Computed values

## hexagonal Ba3Sr3As2P4 [P-62m, hexagonal]
r2SCAN+rVV10 results
P 3p electron count per atom (filled states): 4.5
phosphorus 3p band centre (filled states only, valence band top at zero): -1.91 eV

## Mn6GeSi [P4/mmm], (112) surface
r2SCAN results
surface energy σ: 1.6 J/m2

## tetragonal uranium technetium silicide (U2Tc3Si5) [P4/mnc, tetragonal]
r2SCAN results
Bader partial charge averaged over U sites: 1.45 e
Bader partial charge averaged over Tc sites: -0.48 e
Bader partial charge averaged over Si sites: -0.29 e

## monoclinic barium calcium indium arsenide (Ba2CaIn2As4) [C2/m, monoclinic]
r2SCAN+rVV10 results
vib. free energy (50 K): 21 meV/atom
vib. free energy (100 K): 15 meV/atom
vib. free energy (200 K): -11 meV/atom
vib. free energy (298 K): -49 meV/atom
vib. free energy (600 K): -209 meV/atom
vib. free energy (1000 K): -481 meV/atom

## orthorhombic RbWSbO6 [Ima2, orthorhombic]
r2SCAN results
E_form: -2.1 eV atom⁻¹

## MoNi [Pmma]
PBEsol results
remark: without LO-TO splitting
highest phonon wavenumber at q = 0 (without LO–TO splitting): 258 cm⁻¹

## YNiIn [Pnma]
r2SCAN results
Bader partial charge averaged over Y sites: 1.59 e
Bader partial charge averaged over Ni sites: -1.13 e
Bader partial charge averaged over In sites: -0.46 e

## In0.25Al0.75P/GaAs0.625Sb0.375 on GaAs(001)
HSE06 + spin-orbit coupling results
conduction band offset (GaAs0.625Sb0.375 relative to In0.25Al0.75P): 0.196 eV
valence band offset (In0.25Al0.75P relative to GaAs0.625Sb0.375): -1.39 eV
theoretical Eg(In0.25Al0.75P): 2.05 eV
theoretical Eg(GaAs0.625Sb0.375): 0.859 eV

## tetragonal Co-Pt-Ni compound Co4PtNi4 [I4/mmm, tetragonal]
EAM (force field) results
K0: 185 GPa

## CuNb(PO4)2 [P21/m]
r2SCAN results
me* (⊥ bc): 3.8 m_0
electron effective mass along [010]: 14 m_0
electron effective mass along c: 17 m_0

## rhombohedral calcium lanthanum tin oxide (CaLa2SnO6) [R3, rhombohedral], in the PbLa2SnO6 lattice
HSE06+BSE results
remark: doubtful
ground-state direct-exciton binding energy: 0.522 eV
lowest bright exciton energy: 4.554 eV
n_BSE(589 nm): 2.073

## C3H11N11O3 [P-1]
r2SCAN+rVV10 results
Bader partial charge averaged over C sites: 1.24 e
Bader partial charge averaged over H sites: 0.36 e
Bader partial charge averaged over O sites: -0.60 e
Bader partial charge averaged over N sites: -0.53 e

## hexagonal sodium barium osmium oxide (NaBa3Os2O9) [P6_3/mmc, hexagonal]
r2SCAN results
ρλ product along the least favorable axis: 172 ×10⁻¹⁶ Ω m²
spin polarization of the current: 100 %

## Cs2Se [Fdd2]
PBEsol results
E_form: -1.0 eV atom⁻¹

## orthorhombic Tb-Pt-In compound Tb2Pt7In16 [Cmmm, orthorhombic]
r2SCAN results
bare plasma frequency ωpl: 3.91 eV
square root of the mean-square Fermi velocity: 5.71 ×10⁵ m/s
λ × ρ0: 20.2 ×10⁻¹⁶ Ω m²
ħω_p,min: 2.55 eV
Drude plasma energy (maximum over directions): 5.53 eV
figure of merit ρλ along the optimal transport axis: 10.9 ×10⁻¹⁶ Ω m²

## tetragonal Ca-Cu-Au compound Ca5Cu2Au [I4/mcm, tetragonal]
r2SCAN results
remark: metallic, and in good metals electrons carry most of the heat
bulk-to-shear modulus ratio: 2.39
longitudinal sound velocity: 3.77 km/s
transverse sound velocity: 1.95 km/s
Debye velocity: 2.19 km/s
ΘD: 217 K
minimum lattice thermal conductivity: 0.48 W/m-K